First-principles data

Calculations on NaCl-type ytterbium monosulfide with revTPSS yield a TO phonon at Γ of 245 cm⁻¹. Measurements on YbS (Fm-3m) find a zone-centre TO phonon of 199 cm⁻¹ (IR).